Calculated properties

With r²SCAN+U, we obtain for CoTaO4 (P2/c) an E_hull of 60 meV atom⁻¹, a theoretical density of 8.37 g/cm3 and a spin-orbit-corrected formation energy per atom of -2.312 eV per atom.

With r²SCAN+rVV10, we obtain for Fr₃OI (No. 194) an E_hull of 0.0 meV atom⁻¹, a theoretical density of 6.53 g/cm3 and a spin-orbit-corrected formation energy per atom of -1.440 eV per atom.

With r²SCAN+rVV10, we obtain for the potassium scandium chloride K₂ScCl₅ (No. 62) an E_hull of 11 meV atom⁻¹, a cohesive energy of 4.02 eV per atom and a theoretical density of 2.32 g/cm3.

With r²SCAN+rVV10, we obtain for Ba₆Rh₂AsI₃ (No. 12) an E_hull of 0.0 meV atom⁻¹, a cohesive energy of 3.92 eV per atom, a theoretical density of 5.35 g/cm3 and a spin-orbit-corrected formation energy per atom of -1.214 eV per atom.

With r²SCAN+U, we obtain for the actinium chromium oxide AcCrO₃ (No. 221) an E_hull of 0.0 meV atom⁻¹, a theoretical density of 8.88 g/cm3 and a spin-orbit-corrected formation energy per atom of -3.190 eV per atom.

With DFT (r2SCAN), we obtain for Na3AlP3O9N (P213) an E_hull of 0.0 meV atom⁻¹, a cohesive energy of 5.23 eV per atom and a theoretical density of 2.88 g/cm3.

Calculations on NH₄B₁₁O₁₆(OH)₂ (No. 15) with r²SCAN+rVV10 yield an E_hull of 13 meV atom⁻¹, a cohesive energy of 6.04 eV per atom and a theoretical density of 1.98 g/cm3.

Calculations on Sr2TiMoO6 (C2/m) with r²SCAN+U yield an E_hull of 7 meV atom⁻¹ and a theoretical density of 5.55 g/cm3.

With r²SCAN+U, we obtain for the mercury cobalt neptunium oxide HgCoNpO₆ (No. 15) an E_hull of 115 meV atom⁻¹ and a theoretical density of 8.07 g/cm3.

With r²SCAN+rVV10, we obtain for YAtBr₂ (No. 12) an E_hull of 5 meV atom⁻¹, a theoretical density of 4.96 g/cm3 and a spin-orbit-corrected formation energy per atom of -1.806 eV per atom.

Calculations on La₂(HPO₃)₃·2H₂O (No. 2) with DFT (r2SCAN) yield an E_hull of 31 meV atom⁻¹, a cohesive energy of 4.96 eV per atom and a theoretical density of 3.45 g/cm3.

Calculations on the potassium lithium zirconium selenide KLiZrSe₃ (No. 11) with r²SCAN+rVV10 yield an E_hull of 11 meV atom⁻¹, a cohesive energy of 4.33 eV per atom and a theoretical density of 4.05 g/cm3.

Calculations on TlSrPS4 (Pnma) with r²SCAN+rVV10 yield an E_hull of 0.0 meV atom⁻¹, a cohesive energy of 3.98 eV per atom, a theoretical density of 4.23 g/cm3 and a spin-orbit-corrected formation energy per atom of -1.078 eV per atom.

Calculations on C₇H₁₃O₈N (No. 1) with r²SCAN+rVV10 yield an E_hull of 149 meV atom⁻¹, a cohesive energy of 4.56 eV per atom and a theoretical density of 1.63 g/cm3.

Calculations on Cs5NbS4F2 (Amm2) with r²SCAN+rVV10 yield an E_hull of 72 meV atom⁻¹, a cohesive energy of 3.98 eV per atom and a theoretical density of 3.58 g/cm3.

With DFT (r2SCAN), we obtain for Li₃TeS₃Br (No. 160) an E_hull of 31 meV atom⁻¹, a cohesive energy of 3.15 eV per atom, a theoretical density of 2.83 g/cm3 and a spin-orbit-corrected formation energy per atom of -0.998 eV per atom.

With r²SCAN+U, we obtain for the sodium calcium vanadium fluoride NaCaVF₆ (No. 102) an E_hull of 21 meV atom⁻¹ and a theoretical density of 3.05 g/cm3.

Calculations on the sodium tantalum chloride Na₂TaCl₆ (No. 14) with r²SCAN+rVV10 yield an E_hull of 40 meV atom⁻¹, a cohesive energy of 3.88 eV per atom, a theoretical density of 3.44 g/cm3 and a spin-orbit-corrected formation energy per atom of -1.831 eV per atom.

Calculations on the cobalt manganese tin oxide Co₃Mn₃Sn₂O₁₆ (No. 8) with r²SCAN+U yield an E_hull of 133 meV atom⁻¹, a theoretical density of 5.38 g/cm3 and a spin-orbit-corrected formation energy per atom of -1.431 eV per atom.

With r²SCAN+rVV10, we obtain for C₂H₅N₄O₃PZn (No. 14) an E_hull of 119 meV atom⁻¹, a cohesive energy of 4.51 eV per atom and a theoretical density of 2.21 g/cm3.

Calculations on the lithium silver scandium iodide Li₂AgScI₆ (No. 146) with r²SCAN+rVV10 yield an E_hull of 16 meV atom⁻¹, a cohesive energy of 3.09 eV per atom, a theoretical density of 4.88 g/cm3 and a spin-orbit-corrected formation energy per atom of -1.142 eV per atom.

With DFT (r2SCAN), we obtain for Sr2(NO3)(OH)3 (P-62m) an E_hull of 0.0 meV atom⁻¹, a cohesive energy of 4.40 eV per atom and a theoretical density of 3.57 g/cm3.

Calculations on the lithium lead neptunium sulfide Li₃Pb₂NpS₆ (No. 12) with DFT (r2SCAN) yield an E_hull of 50 meV atom⁻¹, a cohesive energy of 3.92 eV per atom, a theoretical density of 5.34 g/cm3 and a spin-orbit-corrected formation energy per atom of -1.180 eV per atom.

Calculations on Ni(NO3)2 (Pmn21) with r²SCAN+U yield an E_hull of 26 meV atom⁻¹ and a theoretical density of 2.62 g/cm3.